{"formula": "film of cubic C(111) on rhombohedral Bi2Te3(0001)", "xc": "r2SCAN+rVV10", "shortest nearest-neighbour distance across the interface [Å]": 2.53}
{"formula": "film of trigonal TiSe2(0001) on cubic ZnTe(110)", "xc": "r2SCAN+rVV10", "shortest nearest-neighbour distance across the interface [Å]": 3.46, "interface dipole [eV]": 0.259}
{"formula": "film of tetragonal Ta2B(101) on tetragonal MgF2(100)", "xc": "r2SCAN+rVV10", "shortest nearest-neighbour distance across the interface [Å]": 2.01, "interface dipole [eV]": -0.325}
{"formula": "P63/mmc Zr(10-11) on P-4m2 InGaSb2(100) [zincblende (110)]", "xc": "r2SCAN+rVV10", "shortest nearest-neighbour distance across the interface [Å]": 2.70, "interface dipole [eV]": -0.53}